At the DFT (r2SCAN) level, the rhombohedral YSc$_{2}$Zr$_{2}$N$_{5}$(10-17) surface (R-3m) shows a work function φ of 2.0 eV.